Simulation summary

Au on Si's site next to B on Si's site in diamond cubic Si (Fd-3m) was studied in DFT-HSE06, where its net spin magnetic moment m$_s$ at defect charge +1 equals 1 Bohr magnetons.